We ran DFT-r2SCAN on La5Mg4Ga4 (space group I4/m) and found that its total magnetic moment is 2.26 μB per formula unit. We ran r2SCAN+U on alpha-quartz GeO2 (space group P3121) and found that its total magnetic moment is 0.00 μB per formula unit. When RuGaO4 (space group P2/c) is calculated with DFT-r2SCAN, the total magnetic moment per formula unit is 0.00 Bohr magnetons. We ran DFT-r2SCAN on Hf4Si3As5 (space group Pm) and found that its net magnetisation is 0.00 μB per formula unit.